First-principles data

| compound | space group | method | remark | result |
|---|---|---|---|---|
| Mo2SrO7 | Fmm2 | DFT (r2SCAN) | - | conventional cell volume (Z = 4) 509.6 Å³ |
| SnAu2SrS4 | I222 | DFT (PBEsol) | - | conventional cell volume (Z = 2) 391.8 Å³ |
| Ir2CuAl | P4/mmm | DFT (PBEsol) | - | conventional cell volume 52.05 Å³; number of atoms in the cell 4 |
| zinc ferrite | I41/amd | DFT (PBEsol) | doubtful | conventional cell volume (Z = 4) 292.0 Å³ |
| Zr9Ga7 | P312 | DFT (r2SCAN) | - | conventional cell volume 318.2 Å³; number of formula units Z 1; volume per atom 19.89 Å³ |
| Pd5PtSi3 | Amm2 | MACE-MPA-0 (machine-learned potential) | - | conventional cell volume 262.1 Å³; number of formula units Z 2 |
| Nb7Ge2C6 | R-3m | DFT (r2SCAN) | - | conventional cell volume (hexagonal axes, 45 atoms) 571.0 Å³ |
| In2Ag2SeS3 | C2 | DFT (PBEsol) | - | conventional cell volume 394.1 Å³; number of formula units Z 2 |
| Mo3CsTe3 | P63/m | r²SCAN+rVV10 | - | conventional cell volume (Z = 2) 408.9 Å³ |
| Ta2LaKO6 | Fm-3m | DFT (PBEsol) | - | conventional cell volume 515.6 Å³; number of formula units Z 4; volume per atom 12.89 Å³ |
| Al6CuIr | P-6m2 | DFT (PBE) | - | conventional cell volume 125.0 Å³; number of formula units Z 1 |
| CsCl-type cesium bromide | - | r²SCANh | - | conventional cell volume 80.54 Å³; number of atoms in the cell 2 |
| KGeH | P21/m | r²SCAN+rVV10 | - | conventional cell volume 133.0 Å³; number of formula units Z 2 |
| SrMoS3 | Pm-3m | DFT (PBEsol) | - | conventional cell volume (5 atoms) 104.3 Å³; volume per atom 20.85 Å³ |
| AuAgK2Cs2Sb2 | P-1 | DFT (PBEsol) | - | conventional cell volume (Z = 1) 289.4 Å³ |
| ZrGeTe3 | R-3 | r²SCAN+rVV10 | - | conventional cell volume (hexagonal axes, 30 atoms) 921.0 Å³ |